## ClS₄Sb₃ (C2/m)
HSE06 results
magnetization M: 0.00 μB/atom